First-principles data

formula  symmetry  theory  unit-cell volume (Z = 4) [Å³]
platinum tin selenide (PtSnSe3)  C2/m  r²SCAN+rVV10  536.7